At the r2SCAN+rVV10 level, KAg2Te2 in I4/mmm shows a volume of the conventional unit cell of 287.0 Å³, a number of atoms in the cell of 10 and a volume per atom of 28.70 Å³. According to PET-MAD-S 1.6 (machine-learned potential), NaF2H in R-3m, rhombohedral has a volume of the conventional unit cell (hexagonal axes) of 140.0 Å³ and a number of atoms in the cell of 12.